Computed values

compound, symmetry, system, theory, remark, result
CoB, Pnma, -, r2SCAN+SOC, "The undoped crystal's own electrons and holes change the coefficient by 10 μV/K or more up to 10²¹ per cm³ at 300 K, up to 10²¹ at 600 K and up to 10²¹ at 900 K, and the second set's often at heavier doping and lower temperature too. Those values, of which some even have their sign reversed, hang on the overlap, and on giving electrons and holes the same relaxation time. r2SCAN can close a real gap. HSE06 gives these bands a gap of 0.11 eV", undoped thermopower at 300 K with ∇T along c -33 uV/K; undoped thermopower at 600 K with ∇T along c -28 uV/K; undoped thermopower at 900 K with ∇T along c -33 uV/K
Ga₂CuAgO₄, "P6̄m2, no. 187", under 1.5 GPa, MACE-MPA-0 (machine-learned potential), -, lowest zone-center optical phonon frequency (negative if imaginary) 46.98 cm⁻¹
non-crystalline Sn-Zr-Ga-W-O (cation ratio Sn:Zr:Ga:W = 67:20:8:5), -, -, r2SCAN with HSE06's shift, a learned potential made the glass, computed Tauc band gap 3.327 eV; refractive index at 633 nm 2.084
CuUPO, "P4/nmm, no. 129", -, r2SCAN, -, magnetization M 0.00 μB per atom
Hf3SnO8, P2, -, r2SCAN, -, O 2p orbital occupancy per atom 5.0; centre of gravity of the occupied O 2p states with respect to the top of the valence band -1.99 eV
In₃Nb₄Hf₂C₃, "C2/c, no. 15", -, r2SCAN, -, avg. Bader vol. (Hf) 13.8 Å3; avg. Bader vol. (Nb) 14.7 Å3; avg. Bader vol. (In) 24.1 Å3; avg. Bader vol. (C) 12.2 Å3
ScNi2Sn, P63/mmc, -, r2SCAN, -, avg. Bader charge (Sc) 1.50 e; avg. Bader charge (Ni) -0.66 e; avg. Bader charge (Sn) -0.17 e
KCs₂PBr₆, "P2₁/c, no. 14", -, r2SCAN+rVV10, -, Cs 5p orbital occupancy per atom 6.0; centre of gravity of the occupied Cs 5p states with respect to the top of the valence band -7.17 eV; K 3p orbital occupancy per atom 6.0; centre of gravity of the occupied K 3p states with respect to the top of the valence band -12.55 eV; P 3p orbital occupancy per atom 2.4; Br 4p orbital occupancy per atom 5.5